Calculated properties

[DFT-r2SCAN] MgIrCuZn (Pmmm): ε′(633 nm) = -3.9, imaginary dielectric function ε2(633 nm) = 15